DFT results

Within r2SCAN, NaRhTl2 [Cmcm] is found to have a crystallographic density Dx of 9.72 g/cm³, an E_coh of 2.74 eV per atom and a DOS at EF of 0.42 per eV per atom.
LiNi4ZnGe2 [P4/mmm] was studied in r2SCAN, where its crystallographic density Dx equals 8.17 g/cm³, its E_coh equals 3.95 eV per atom and its DOS at EF equals 0.53 per eV per atom.
Cl6K2Si [Fm-3m, cubic] was studied in r2SCAN+rVV10, where its crystallographic density Dx equals 2.44 g/cm³, its decomposition energy ΔEd (compound minus competing phases) equals 24 meV/atom and its E_coh equals 3.44 eV per atom.
Measurements on AlCuO2 (R-3m) find a density of 5.104 g/cm³ (rhombohedral, X-ray). delafossite AlCuO2 [R-3m, rhombohedral] was studied in r2SCAN+rVV10, where its crystallographic density Dx equals 5.18 g/cm³, its decomposition energy ΔEd (compound minus competing phases) equals -23 meV/atom and its E_coh equals 5.72 eV per atom.
Within PBE, Li2NiO8W2 [P-1, triclinic] is found to have a crystallographic density Dx of 6.86 g/cm³, a decomposition energy ΔEd (compound minus competing phases) of 30 meV/atom and an E_coh of 5.82 eV per atom.
C3U2W [P-3m1, trigonal] was studied in r2SCAN, where its crystallographic density Dx equals 14.73 g/cm³, its E_coh equals 7.18 eV per atom and its DOS at EF equals 0.70 per eV per atom.
Measurements on BaCr2O4 (orthorhombic) find a density of 4.9 g/cm³. Within r2SCAN+U, BaCr2O4 [P21/m] is found to have a crystallographic density Dx of 5.37 g/cm³ and a decomposition energy ΔEd (compound minus competing phases) of -65 meV/atom.
Ca3F12Tl4 [R-3m, rhombohedral] was studied in r2SCAN, where its crystallographic density Dx equals 5.55 g/cm³, its decomposition energy ΔEd (compound minus competing phases) equals 55 meV/atom and its E_coh equals 4.32 eV per atom.